- Ba2ZrSi2O8 (space group P4bm): G0W0 from r²SCAN smallest vertical quasi-particle gap at the G₀W₀ level with an r²SCAN reference 7.12 eV, r2SCAN-based G0W0 direct–fundamental gap difference 0.03 eV
- cadmium carbodiimide (space group R3m): G0W0 from r²SCAN smallest vertical quasi-particle gap at the G₀W₀ level with an r²SCAN reference 4.14 eV, r2SCAN-based G0W0 direct–fundamental gap difference 0.45 eV
- HfO(ClO2)2 (space group C2221): G0W0 from r²SCAN smallest vertical quasi-particle gap at the G₀W₀ level with an r²SCAN reference 6.08 eV, r2SCAN-based G0W0 direct–fundamental gap difference 0.03 eV
- Ca2ScP2F (space group P-3m1): G0W0 from r²SCAN smallest vertical quasi-particle gap at the G₀W₀ level with an r²SCAN reference 1.60 eV, r2SCAN-based G0W0 direct–fundamental gap difference 0.35 eV
- 3R-molybdenum sulfoselenide (space group R3m): G0W0 from r²SCAN smallest vertical quasi-particle gap at the G₀W₀ level with an r²SCAN reference 1.97 eV, r2SCAN-based G0W0 direct–fundamental gap difference 0.70 eV
- palladium(II) selenate (space group C2/c), start: r²SCAN: G0W0 from r²SCAN smallest vertical quasi-particle gap at the G₀W₀ level with an r²SCAN reference 3.56 eV, r2SCAN-based G0W0 direct–fundamental gap difference 0.13 eV
- germanium(II) telluride (space group Pmn2_1), start: r²SCAN: G0W0 from r²SCAN smallest vertical quasi-particle gap at the G₀W₀ level with an r²SCAN reference 0.70 eV, r2SCAN-based G0W0 direct–fundamental gap difference 0.12 eV
- BaBeSiO4 (space group P6_3), start: r²SCAN: G0W0 from r²SCAN smallest vertical quasi-particle gap at the G₀W₀ level with an r²SCAN reference 7.60 eV, r2SCAN-based G0W0 direct–fundamental gap difference 0.14 eV
- CaLaN2H (space group R3m): G0W0 from r²SCAN smallest vertical quasi-particle gap at the G₀W₀ level with an r²SCAN reference 2.83 eV, r2SCAN-based G0W0 direct–fundamental gap difference 0.10 eV
- GaTeBr (space group P3m1), start: r²SCAN: G0W0 from r²SCAN smallest vertical quasi-particle gap at the G₀W₀ level with an r²SCAN reference 3.10 eV, r2SCAN-based G0W0 direct–fundamental gap difference 0.00 eV
- AlP3O9 (space group R32), start: r²SCAN: G0W0 from r²SCAN smallest vertical quasi-particle gap at the G₀W₀ level with an r²SCAN reference 10.10 eV, r2SCAN-based G0W0 direct–fundamental gap difference 0.00 eV
- LT-dimagnesium nickel tetrahydride: G0W0 from r²SCAN smallest vertical quasi-particle gap at the G₀W₀ level with an r²SCAN reference 2.61 eV, r2SCAN-based G0W0 direct–fundamental gap difference 0.11 eV [measured: band gap 1.68 eV (low-temperature monoclinic, powder, resistivity and reflection)]
- Ga2TeSe2 (space group I4_1md): G0W0 from r²SCAN smallest vertical quasi-particle gap at the G₀W₀ level with an r²SCAN reference 3.19 eV, r2SCAN-based G0W0 direct–fundamental gap difference 0.18 eV
- zinc pyrosulfate (space group P2_1): G0W0 from r²SCAN smallest vertical quasi-particle gap at the G₀W₀ level with an r²SCAN reference 8.78 eV, r2SCAN-based G0W0 direct–fundamental gap difference 0.01 eV
- Hf7Ge3O20 (space group C2), start: r²SCAN: G0W0 from r²SCAN smallest vertical quasi-particle gap at the G₀W₀ level with an r²SCAN reference 6.50 eV, r2SCAN-based G0W0 direct–fundamental gap difference 0.15 eV
- CaGeN2 (space group I-42d), start: r²SCAN: G0W0 from r²SCAN smallest vertical quasi-particle gap at the G₀W₀ level with an r²SCAN reference 4.33 eV, r2SCAN-based G0W0 direct–fundamental gap difference 0.00 eV
- Y2ScH3Te3 (space group P-62m): G0W0 from r²SCAN smallest vertical quasi-particle gap at the G₀W₀ level with an r²SCAN reference 2.19 eV, r2SCAN-based G0W0 direct–fundamental gap difference 0.03 eV
- Rb2BiSbTe4 (space group P2/m), start: r²SCAN: G0W0 from r²SCAN smallest vertical quasi-particle gap at the G₀W₀ level with an r²SCAN reference 1.92 eV, r2SCAN-based G0W0 direct–fundamental gap difference 0.49 eV